Calculated properties

[r2SCAN] BaMg₂Ag (Cmcm, orthorhombic) (remark: metallic, and in good metals electrons carry most of the heat): K/G = 1.72, P-wave velocity VP = 3.39 km/s, shear-wave speed cs = 1.94 km/s, mean sound velocity vm = 2.16 km/s, ΘD = 208 K, theoretical minimum κL = 0.42 W/(m K)
[r2SCAN] Y₁₀Sn₃As₃ (P6̄2m, hexagonal) (remark: metallic, and in good metals electrons carry most of the heat): K/G = 1.53, P-wave velocity VP = 4.79 km/s, shear-wave speed cs = 2.83 km/s, mean sound velocity vm = 3.13 km/s, ΘD = 313 K, theoretical minimum κL = 0.66 W/(m K)
[r2SCAN] Ca₅ZnGa₄ (P4/mmm, tetragonal) (remark: metallic, and in good metals electrons carry most of the heat): K/G = 1.51, P-wave velocity VP = 4.56 km/s, shear-wave speed cs = 2.70 km/s, mean sound velocity vm = 2.99 km/s, ΘD = 308 K, theoretical minimum κL = 0.66 W/(m K)
[r²SCAN+U] CaV(AsO₄)₂ (C2/m, monoclinic): K/G = 1.44, P-wave velocity VP = 5.81 km/s, shear-wave speed cs = 3.49 km/s, mean sound velocity vm = 3.86 km/s, ΘD = 491 K, theoretical minimum κL = 1.3 W/(m K)
[r2SCAN] TiMnRhSi (F4̄3m, cubic): K/G = 1.80, P-wave velocity VP = 7.35 km/s, shear-wave speed cs = 4.15 km/s, mean sound velocity vm = 4.62 km/s, ΘD = 592 K, theoretical minimum κL = 1.6 W/(m K)
[r2SCAN] NbRuPdPt (Pmmm) (remark: metallic, and in good metals electrons carry most of the heat): K/G = 2.00, P-wave velocity VP = 5.67 km/s, shear-wave speed cs = 3.10 km/s, mean sound velocity vm = 3.46 km/s, ΘD = 417 K, theoretical minimum κL = 1.1 W/(m K)
[r2SCAN] Sr(NO₂)₂·H₂O (P2₁, monoclinic): K/G = 2.15, P-wave velocity VP = 4.70 km/s, shear-wave speed cs = 2.52 km/s, mean sound velocity vm = 2.81 km/s, ΘD = 362 K, theoretical minimum κL = 1.0 W/(m K)
[r2SCAN] Cu₂HgO₄ (I4₁/a, tetragonal): K/G = 3.27, P-wave velocity VP = 4.88 km/s, shear-wave speed cs = 2.27 km/s, mean sound velocity vm = 2.56 km/s, ΘD = 342 K, theoretical minimum κL = 1.1 W/(m K)
[r²SCAN+U] Mn₂FeNbO₆ (R3, rhombohedral): K/G = 2.54, P-wave velocity VP = 6.96 km/s, shear-wave speed cs = 3.54 km/s, mean sound velocity vm = 3.97 km/s, ΘD = 528 K, theoretical minimum κL = 1.6 W/(m K)
[r2SCAN] Li₃US₄ (I4/mmm, tetragonal): K/G = 1.50, P-wave velocity VP = 4.84 km/s, shear-wave speed cs = 2.87 km/s, mean sound velocity vm = 3.18 km/s, ΘD = 357 K, theoretical minimum κL = 0.83 W/(m K)
[r2SCAN] Sr₃Pd₃Zn (Cmcm, orthorhombic) (remark: metallic, and in good metals electrons carry most of the heat): K/G = 2.28, P-wave velocity VP = 3.64 km/s, shear-wave speed cs = 1.92 km/s, mean sound velocity vm = 2.14 km/s, ΘD = 218 K, theoretical minimum κL = 0.49 W/(m K)
[r²SCAN+U] Sr₃Fe₂Ge₃O₁₂ (Ia3̄d, cubic): K/G = 1.89, P-wave velocity VP = 6.70 km/s, shear-wave speed cs = 3.73 km/s, mean sound velocity vm = 4.15 km/s, ΘD = 531 K, theoretical minimum κL = 1.5 W/(m K)
[r2SCAN] ErRuSi (Pnma) (remark: metallic, and in good metals electrons carry most of the heat): K/G = 2.44, P-wave velocity VP = 4.90 km/s, shear-wave speed cs = 2.52 km/s, mean sound velocity vm = 2.82 km/s, ΘD = 324 K, theoretical minimum κL = 0.82 W/(m K)
[r2SCAN] Sc₂Zr₂Co₂In₅ (P2/m, monoclinic) (remark: metallic, and in good metals electrons carry most of the heat): K/G = 1.76, P-wave velocity VP = 4.59 km/s, shear-wave speed cs = 2.61 km/s, mean sound velocity vm = 2.90 km/s, ΘD = 317 K, theoretical minimum κL = 0.73 W/(m K)
[r2SCAN] Hf₄RhIr₃ (I4/mmm, tetragonal) (remark: metallic, and in good metals electrons carry most of the heat): K/G = 5.00, P-wave velocity VP = 3.81 km/s, shear-wave speed cs = 1.51 km/s, mean sound velocity vm = 1.71 km/s, ΘD = 197 K, theoretical minimum κL = 0.56 W/(m K)
[r2SCAN] Y₂IrAl₃ (P6₃/mmc, hexagonal) (remark: metallic, and in good metals electrons carry most of the heat): K/G = 1.44, P-wave velocity VP = 5.73 km/s, shear-wave speed cs = 3.45 km/s, mean sound velocity vm = 3.81 km/s, ΘD = 425 K, theoretical minimum κL = 0.98 W/(m K)
[r2SCAN] Ca₄La (R3̄m, rhombohedral) (remark: metallic, and in good metals electrons carry most of the heat): K/G = 1.77, P-wave velocity VP = 3.79 km/s, shear-wave speed cs = 2.15 km/s, mean sound velocity vm = 2.39 km/s, ΘD = 204 K, theoretical minimum κL = 0.37 W/(m K)
[r2SCAN] La6Sb4O12Te3 (Fd-3m): K/G = 2.29, P-wave velocity VP = 4.55 km/s, shear-wave speed cs = 2.39 km/s, mean sound velocity vm = 2.67 km/s, ΘD = 296 K, theoretical minimum κL = 0.72 W/(m K)
[r2SCAN] Rh3PtGe4 (Pm) (remark: metallic, and in good metals electrons carry most of the heat): K/G = 2.27, P-wave velocity VP = 5.08 km/s, shear-wave speed cs = 2.68 km/s, mean sound velocity vm = 2.99 km/s, ΘD = 358 K, theoretical minimum κL = 0.94 W/(m K)
[r²SCAN+rVV10] Y₈Ge₃Se₃S (R3̄m, rhombohedral) (remark: metallic, and in good metals electrons carry most of the heat): K/G = 1.50, P-wave velocity VP = 5.12 km/s, shear-wave speed cs = 3.04 km/s, mean sound velocity vm = 3.37 km/s, ΘD = 341 K, theoretical minimum κL = 0.72 W/(m K)
[r2SCAN] Sc₄Au₃Zn (R3̄m, rhombohedral) (remark: metallic, and in good metals electrons carry most of the heat): K/G = 2.53, P-wave velocity VP = 4.23 km/s, shear-wave speed cs = 2.15 km/s, mean sound velocity vm = 2.41 km/s, ΘD = 268 K, theoretical minimum κL = 0.66 W/(m K)
[r2SCAN] SrCoIrB₂ (I4̄m2, tetragonal) (remark: metallic, and in good metals electrons carry most of the heat): K/G = 1.53, P-wave velocity VP = 5.01 km/s, shear-wave speed cs = 2.96 km/s, mean sound velocity vm = 3.28 km/s, ΘD = 395 K, theoretical minimum κL = 1.0 W/(m K)
[r2SCAN] CaRh₂O₄ (Pnma, orthorhombic): K/G = 2.32, P-wave velocity VP = 6.87 km/s, shear-wave speed cs = 3.59 km/s, mean sound velocity vm = 4.02 km/s, ΘD = 541 K, theoretical minimum κL = 1.6 W/(m K)
[r2SCAN] Fe₃Co (Imma, orthorhombic) (remark: metallic, and in good metals electrons carry most of the heat): K/G = 1.96, shear-wave speed cs = 3.48 km/s, mean sound velocity vm = 3.88 km/s, ΘD = 512 K, theoretical minimum κL = 1.5 W/(m K)
[r2SCAN] YPt4ZnAl2 (R-3m) (remark: metallic, and in good metals electrons carry most of the heat): K/G = 2.50, P-wave velocity VP = 4.30 km/s, shear-wave speed cs = 2.19 km/s, mean sound velocity vm = 2.46 km/s, ΘD = 286 K, theoretical minimum κL = 0.74 W/(m K)
[r2SCAN] Ca₃Zn₂Ge₄ (C2/m, monoclinic) (remark: metallic, and in good metals electrons carry most of the heat): K/G = 1.46, P-wave velocity VP = 4.90 km/s, shear-wave speed cs = 2.93 km/s, mean sound velocity vm = 3.25 km/s, ΘD = 349 K, theoretical minimum κL = 0.78 W/(m K)
[r2SCAN] Hf₂ZrGe (Cmcm, orthorhombic) (remark: metallic, and in good metals electrons carry most of the heat): K/G = 1.84, P-wave velocity VP = 4.53 km/s, shear-wave speed cs = 2.54 km/s, mean sound velocity vm = 2.83 km/s, ΘD = 307 K, theoretical minimum κL = 0.71 W/(m K)
[r2SCAN] VMnP (P6̄2m, hexagonal) (remark: metallic, and in good metals electrons carry most of the heat): K/G = 1.43, P-wave velocity VP = 7.07 km/s, shear-wave speed cs = 4.25 km/s, mean sound velocity vm = 4.70 km/s, ΘD = 610 K, theoretical minimum κL = 1.6 W/(m K)
[r2SCAN] beta-BaZr(PO₄)₂: K/G = 1.67, P-wave velocity VP = 5.78 km/s, shear-wave speed cs = 3.33 km/s, mean sound velocity vm = 3.70 km/s, ΘD = 445 K, theoretical minimum κL = 1.1 W/(m K)
[r2SCAN] BiZnInF₆ (P312, trigonal): K/G = 8.07, P-wave velocity VP = 2.60 km/s, shear-wave speed cs = 0.85 km/s, mean sound velocity vm = 0.97 km/s, ΘD = 109 K, theoretical minimum κL = 0.34 W/(m K)
[r2SCAN] Sc₃AlGe₂ (Immm, orthorhombic) (remark: metallic, and in good metals electrons carry most of the heat): K/G = 1.43, P-wave velocity VP = 6.38 km/s, shear-wave speed cs = 3.84 km/s, mean sound velocity vm = 4.25 km/s, ΘD = 472 K, theoretical minimum κL = 1.1 W/(m K)
[r2SCAN] ZrVAl (Imma, orthorhombic) (remark: metallic, and in good metals electrons carry most of the heat): K/G = 1.61, P-wave velocity VP = 6.26 km/s, shear-wave speed cs = 3.65 km/s, mean sound velocity vm = 4.05 km/s, ΘD = 461 K, theoretical minimum κL = 1.1 W/(m K)